First-principles data

| Compound | Symmetry | Functional | Remark | Result |
|---|---|---|---|---|
| ytterbium beryllium chloride (YbBeCl4) | Pnna, no. 52 | HSE06 hybrid DFT | - | total magnetization per formula unit 0.00 μB |
| Pd2SnSb | P-6m2 | DFT (PBEsol) | - | total magnetization 0.00 μB per formula unit |
| VCo2P2O9 | I4cm, no. 108 | r2SCAN meta-GGA | another spin order may be lower | total magnetic moment 5.00 μB per formula unit |
| Zr2CoCuSn2 intermetallic | P3m1, no. 156 | r2SCAN meta-GGA | - | total magnetic moment per formula unit 0.00 μB |